Calculated properties

With Boltzmann equation in r²SCAN+D4, we obtain for orthorhombic silicon monosulfide (SiS) (space group Cmc2₁) a ratio of coherence conductivity κc to total lattice thermal conductivity κL at 300 K (BTE with the r2SCAN functional) of 1.14 %, a mean phonon thermal conductivity κph at 300 K calculated using r2SCAN with van der Waals corrections of 10.4 W m⁻¹ K⁻¹, an average phonon linewidth-to-frequency ratio at 300 K from the Boltzmann transport equation with r2SCAN of 2.93 %, a κ_lat along the lowest-conductivity axis (T = 300 K, BTE, r²SCAN) of 0.98 W m⁻¹ K⁻¹ and a ratio of maximum to minimum directional lattice thermal conductivity at 300 K from the Boltzmann transport equation with the r2SCAN functional of 16.64.

Calculations on Cs2PbGe (space group R3) with Boltzmann equation in r²SCAN yield a ratio of coherence conductivity κc to total lattice thermal conductivity κL at 300 K (BTE with the r2SCAN functional) of 56.00 %, a ratio of maximum to minimum directional lattice thermal conductivity at 300 K from the Boltzmann transport equation with the r2SCAN functional of 1.00, a κ_lat along the lowest-conductivity axis (T = 300 K, BTE, r²SCAN) of 0.17 W m⁻¹ K⁻¹, an average phonon linewidth-to-frequency ratio at 300 K from the Boltzmann transport equation with r2SCAN of 6.70 % and a directionally averaged lattice contribution to the thermal conductivity at 300 K (DFT, r2SCAN) of 0.17 W m⁻¹ K⁻¹.